rock salt niobium carbide in Fm-3m, cubic by PBEsol => volume of the conventional unit cell 87.97 Å³, number of atoms in the cell 8
Cd5SeTe4 in R3m, rhombohedral by PBE => cell volume (hexagonal axes, 30 atoms) 1057 Å³, volume per atom 35.23 Å³
Ta8Si3Ge in P422, tetragonal by r2SCAN => cell volume V 194.3 Å³, number of formula units Z 1
Ba2N6IBr in Pm, monoclinic by PBEsol => unit cell volume (10 atoms) 210.1 Å³
BiCdO2Cl in P21/m, monoclinic by r²SCAN+rVV10 => cell volume 189.7 Å³, number of formula units Z 2
Al16SiAs15 in I-43m, cubic by r2SCAN => cell volume V 1468 Å³, number of atoms in the cell 64
LaGa2Al2 in I4/mmm by vdW-DF3-opt2 => unit cell volume (10 atoms) 202.1 Å³
Sr3PdMnO6 in R-3c by PBE+U => conventional cell volume (hexagonal axes, 66 atoms) 932.6 Å³
LuScRu2 in Fm-3m, cubic by r2SCAN => volume of the unit cell 275.5 Å³, number of formula units Z 4
K5AuO2Te in P4/mmm, tetragonal by r2SCAN => volume of the conventional unit cell (Z = 1) 268.0 Å³, volume per atom 29.78 Å³
Sm3Co2B6 in P63/m, hexagonal by PBE => cell volume V (Z = 2) 318.1 Å³
MoV4Si3 in I4/mcm by r2SCAN => volume of the conventional unit cell 424.1 Å³, number of formula units Z 4
Li2SnTe3 in Cmc21 by r²SCAN+rVV10 => unit cell volume (24 atoms) 777.1 Å³
GaAlN2 in Pmc21, orthorhombic by PBEsol => volume of the conventional unit cell 87.29 Å³, number of formula units Z 2
GaBAsSb in Pmm2 by PET-OMat-S (machine-learned potential) => cell volume (4 atoms) 84.48 Å³, volume per atom 21.12 Å³
Zr2FeRh in P4/mmm, tetragonal by r2SCAN => cell volume (4 atoms) 68.06 Å³
B2NP in R3m, rhombohedral by LDA => volume of the unit cell (hexagonal axes) 102.7 Å³, number of atoms in the cell 12
CdSr2IrO5 in Immm, orthorhombic by vdW-DF2 => conventional cell volume (18 atoms) 287.7 Å³, volume per atom 15.98 Å³
GeSc2S2Te2 in I-4m2, tetragonal by MACE-MPA-0 (machine-learned potential) => unit-cell volume (Z = 2) 351.7 Å³
InAl3O6 in R-3, rhombohedral by PBEsol => conventional cell volume (hexagonal axes, 30 atoms) 314.1 Å³
Lu3ScB8 in P6/mmm, hexagonal by r2SCAN => cell volume V 130.3 Å³, number of formula units Z 1, volume per atom 10.86 Å³
CaAl4As4Se in R3m, rhombohedral by r2SCAN => conventional cell volume (hexagonal axes) 743.2 Å³, number of atoms in the cell 30
VSn2TaTe5Se3 in Pm by r²SCAN+D3(BJ) => cell volume V (Z = 1) 335.9 Å³
BiSb3Te6 in C2/c, monoclinic by PET-OMat-S (machine-learned potential) => unit-cell volume 1334 Å³, number of atoms in the cell 40, volume per atom 33.35 Å³
VPdNi in P-6m2, hexagonal by r²SCAN+rVV10 => conventional cell volume 37.98 Å³, number of formula units Z 1, volume per atom 12.66 Å³
LaYPt2 in Amm2 by HSE06 => conventional cell volume (8 atoms) 189.6 Å³, volume per atom 23.70 Å³
RaAgSF in P4/nmm, tetragonal by HSE06 => volume of the unit cell (Z = 2) 179.8 Å³
Sc3In2N5 in R-3m, rhombohedral by PET-MAD-S 1.6 (machine-learned potential) => unit cell volume (hexagonal axes) 353.4 Å³, number of formula units Z 3
Li8Se3SO16 in P1 by PBEsol => unit cell volume 356.2 Å³, number of atoms in the cell 28
NaCu2NbS4 in P-42m, tetragonal by r2SCAN => cell volume V (Z = 1) 208.1 Å³, volume per atom 26.01 Å³
theta-alumina by CHGNet 0.3.0 (machine-learned potential) => unit-cell volume (Z = 4) 193.2 Å³
Y2MoO5 in P-1, triclinic by r2SCAN => volume of the conventional unit cell (32 atoms) 418.2 Å³